Simulation summary

- monoclinic CaGa6Te10 (space group C2): r2SCAN+rVV10 largest acousto-optic figure of merit for longitudinal sound 360.50 10⁻¹⁵ s³/kg, largest Brillouin figure n⁷p²/ρv 3695 10⁻⁹ m² s/kg, change of the mean refractive index with pressure 93.05 10⁻³ per GPa, largest stress-optic coefficient 42.15 per TPa